Computed values

half-Heusler HfPtGe [F-43m], +2% biaxial strain in the (110) plane by LDA => strain-induced change in total energy 12.51 meV per atom, average in-plane stress (tensile positive) 5.299 GPa
orthorhombic Re₂NiOs [Cmcm] by r²SCAN => ΔEf -0.08 eV per atom
trigonal TaNbSi [P3m1] by GGA-PBEsol => density of states N(E) averaged over approximately EF ± 0.2 eV 0.485 states/eV per atom, average band velocity magnitude at EF 5.387 10⁵ m/s, Voigt–Reuss–Hill shear modulus 38.63 GPa, E_VRH 107.8 GPa, C11 217.7 GPa, C12 123.6 GPa
monoclinic Ga₄Al₄P₇Sb [Pm] by PET-MAD-S 1.6 (machine-learned potential) => incompressibility 75 GPa
AlB2-type tantalum diboride [P6/mmm] by GGA-PBE => density of states N(E) averaged over approximately EF ± 0.2 eV 0.344 states/eV per atom, average band velocity magnitude at EF 8.547 10⁵ m/s
rhombohedral TlBrO₃ [R3m] by rev-vdW-DF2 => mean atomic volume 17.7 Å^3/atom
LiNi2MnO4 [I4/mmm] by r2SCAN+U => magnetic moment per atom 0.00 μB/atom
tetragonal Ca₃HgC₂ [P4/mmm] by r²SCAN => mean atomic volume 22.8 Å^3/atom
tetragonal ArTl₂PdF₆ [I4/mmm] by r²SCAN => mean atomic volume 20.2 Å^3/atom
antifluorite dirubidium selenide, -0.75% biaxial strain in the (001) plane by PET-OMat-S+D3(BJ) (machine-learned potential) => strain-induced change in total energy 0.403 meV per atom, average in-plane stress (tensile positive) -0.204 GPa
BiGeTaO6 [C2] by r2SCAN+rVV10 => ΔEf -2.23 eV per atom
D022 tantalum trialuminide, -1.2% biaxial strain in the (110) plane by GGA-PBEsol (remark: doubtful) => ρ(300 K) 22.5 μΩ-cm; vs expt.: unstrained TaAl3 (I4/mmm): resistivity = 141.9 μΩ cm
hexagonal Co₄NiGa [P-6] by r²SCAN => mean atomic volume 11.1 Å^3/atom
AuPdNi2 [I-4m2] by PET-OMat-S (machine-learned potential) => min. optical phonon freq. at Γ (imag. as negative) 126.5 cm^-1
monoclinic HfZr₂I₆ [C2/m] by HSE => calculated Eg (direct) 0.72 eV
orthorhombic Th₃Ir₃Pd₂ [Cmcm] by r²SCAN => density ρ 14.67 g cm⁻³, E_compound − E_competing phases -2 meV per atom, cohesive energy Ec 6.91 eV per atom, DOS at EF 0.40 per eV per atom
rhombohedral strontium orthoborate [R-3c] by r2SCAN+rVV10 with independent particles and HSE06's gap, where absorption reaches 1 per μm (remark: 0.67 eV above the gap) => absorption onset (α = 1 μm⁻¹) 7.08 eV
tetragonal lithium hexafluoromanganate(IV) [P4₂/mnm] by r2SCANh => calculated bandgap energy 4.74 eV
rhombohedral SbC₂H₂I₃ [R-3m] by HSE => calculated bandgap energy 0.00 eV
orthorhombic Rb₂Zn₃S₄ [Ibam] by HSE => ΔEf -1.10 eV per atom
TiBeB [P63/mmc] by r²SCAN => density ρ 3.85 g cm⁻³, E_compound − E_competing phases 99 meV per atom, DOS at EF 0.44 per eV per atom
spinel magnesium orthogermanate, +2.25% biaxial strain in the (001) plane, other dimensions held by AM05 (remark: doubtful) => mh* (harmonic average over directions) 0.898 mₑ
tetragonal Co₂(AsO₄)F [I4₁/amd] by r2SCAN+rVV10 => density ρ 4.74 g cm⁻³, E_compound − E_competing phases 26 meV per atom, cohesive energy Ec 4.68 eV per atom
monoclinic Ga₅Al₃N₈ [Cm], -1.5% uniaxial strain along [001] by GLLB-SC => calculated bandgap energy 4.33 eV
trigonal Hf₄Hg₂CN₂ [P-3m1] by r2SCAN+rVV10 => density ρ 14.30 g cm⁻³, cohesive energy Ec 6.25 eV per atom, DOS at EF 0.25 per eV per atom
cubic LiMgCdIn [F-43m] by r²SCAN => ΔEf -0.21 eV per atom
KCuSe [P63/mmc] by r2SCAN+rVV10 => low-frequency dielectric constant 9.1
tetragonal Hf₈P₉Se₇ [P4mm] by r2SCAN+rVV10 => mean atomic volume 17.7 Å^3/atom
orthorhombic Ta₂Au [Cmme] by r²SCAN => calculated bandgap energy 0.00 eV
Ca2Al2O5 [Ima2] by r²SCAN => G 85 GPa, Young's modulus 217 GPa
La5Sb3 [P63/mcm] by r2SCAN+rVV10 => mean atomic volume 32.7 Å^3/atom
monoclinic sodium metaantimonite [C2/c] by r2SCANh => ΔEf -1.60 eV per atom